DFT results

Within r²SCAN shifted to the HSE06 gap, Ag6Se2S (#15) is found to have a refractive index n (λ → ∞) of 2.84, an optical dielectric constant of 8.05, a refractive index at 589 nm of 3.34, a Δn (long-wavelength limit) of 0.117, a Δn(589 nm) of 0.324 and a direct absorption edge (α = 1 μm⁻¹) of 1.48 eV.
LaNiGa2Al4 (#123) was studied in r2SCAN (remark: metallic, and in good metals electrons carry most of the heat), where its bulk-to-shear modulus ratio equals 1.38, its speed of sound (longitudinal) equals 6.07 km s⁻¹, its transverse wave speed c_T equals 3.69 km s⁻¹, its average speed of sound equals 4.07 km s⁻¹, its Debye temperature equals 463 K and its minimal lattice thermal conductivity (k_min) equals 1.1 W/(m·K).
Sc2O (Fd-3m) was studied in r2SCAN, where its ρ(300 K) for 8 nm × 8 nm wire from r2SCAN equals 96.3 micro-ohm cm.
LaAu3Sc4O12 (#204) was studied in r2SCAN, where its main component V_zz of the EFG tensor at La equals 0.00 ×10²¹ V/m², its main component V_zz of the EFG tensor at Sc equals -1.40 ×10²¹ V/m², its electric field gradient asymmetry η at the scandium nucleus equals 0.00, its magnitude of the Sc quadrupole coupling constant equals 7.42 MHz, its highest ν_NQR(Sc) equals 1.59 MHz and its main component V_zz of the EFG tensor at O equals 11.8 ×10²¹ V/m².
Within EAM (force field), Fe3CoPt4 (#12) is found to have a lowest Γ-point phonon frequency excluding acoustic modes (imaginary reported as negative) of 69.65 cm^-1.
Within r2SCAN, tetragonal YLF is found to have a mass density of 4.00 g/cm³, an E_hull (compound itself excluded from the hull) of -10 meV atom⁻¹ and a cohesive energy of 5.59 eV atom⁻¹. In the lab, it shows a density of 3.968 g/cm³.
A missing aluminum atom in alpha-LiAlSi2O6 was studied in r²SCAN with HSE06 band edges, where its (2-/3-) thermodynamic transition level above the valence band edge equals 3.62 eV and its (2-/3-) thermodynamic transition level below the conduction band edge equals 3.93 eV.
Within r2SCAN, Hf2ZrPd4Sb4 (#6) is found to have a nearest-neighbour Pd–Sb distance of 2.61 Å, a nearest-neighbour Hf–Sb distance of 2.81 Å, a nearest-neighbour Hf–Pd distance of 2.93 Å and a nearest-neighbour Zr–Sb distance of 2.94 Å.
Within r2SCAN, Zr4GaC2P (#187) is found to have a main component V_zz of the EFG tensor at Ga of -16.6 ×10²¹ V/m², an electric field gradient asymmetry η at the gallium nucleus of 0.00, a magnitude of the Ga quadrupole coupling constant of 68.6 MHz, a highest ν_NQR(Ga) of 34.3 MHz, a main component V_zz of the EFG tensor at C of 0.19 ×10²¹ V/m² and an electric field gradient asymmetry η at the carbon nucleus of 0.00.
Within r²SCAN+rVV10, HfZr2Se6 (#164) (300 K) is found to have a percentage ratio of third-order to harmonic forces under classical thermal sampling of 18, a percent of heat-carrying phonon scattering due to four-phonon processes of 6 and a coherence contribution to lattice thermal conductivity in percent of 2.
Within r²SCAN+SOC, Sc2HfN3 (#71) is found to have a density of states within about 0.2 eV of the Fermi energy of 0.175 states/eV per atom.
A neutral missing phosphorus atom (site 2 of 8) in In3GaAl4P8 (#6) (32-atom supercell) was studied in r2SCAN, where its average nearest-neighbor outward relaxation at the defect site equals -0.064 Å and its maximum host-atom displacement Δr_max equals 0.394 Å.
YScO2(O2) (Cm) was studied in an optimally tuned hybrid (PBE-based), where its tuned amount of Fock exchange in the short range equals 32.5 % and its spread Ω of the Wannier function used in the optimal tuning equals 2.12 Å².
NaSr2InI2Br4 (#1) (at 2 GPa) was studied in r²SCAN+D3(BJ), where its lowest Γ-point phonon frequency excluding acoustic modes (imaginary reported as negative) equals 35.63 cm^-1, its average high-frequency dielectric constant equals 3.882 and its directionally averaged long-wavelength refractive index equals 1.970.
A neutral Si vacancy (site 4 of 5) in GeSi11 (P31m) (36-atom cell, Ge-rich) was studied in LDA (remark: doubtful: it includes the strain energy of another functional's geometry), where its E_f equals 3.51 eV.
Within r2SCAN, CrCo4Ni (#123) (remark: metallic, and in good metals electrons carry most of the heat) is found to have a bulk-to-shear modulus ratio of 2.17, a speed of sound (longitudinal) of 6.27 km s⁻¹, a transverse wave speed c_T of 3.35 km s⁻¹, an average speed of sound of 3.74 km s⁻¹, a Debye temperature of 504 K and a minimal lattice thermal conductivity (k_min) of 1.5 W/(m·K).